According to PET-OMat-S (machine-learned potential), Mg2HgZn2Te5 [R3m] has a lowest optical phonon at the zone centre (negative if imaginary) of 18.50 cm⁻¹, a mean lattice thermal conductivity at 300 K of 2.060 W/(m K), a lattice thermal conductivity across the c axis at 300 K of 2.628 W/(m K), a lattice thermal conductivity along the c axis at 300 K of 0.923 W/(m K) and a mean lattice thermal conductivity at 300 K with a single isotope of each element of 2.103 W/(m K).
According to r²SCAN+U, MnSiO3 clinopyroxene has a mean electron mass of 0.46 m_e.
At the DFT (r2SCAN) level, CaAg8Bi3 [P3m1] shows a bulk modulus of 72 GPa.
According to DFT (r2SCAN), Sr2Au5Ga4 [Fmmm] has an interband ε2 (3 eV) of 8.3 and an interband ε2 (5 eV) of 4.9.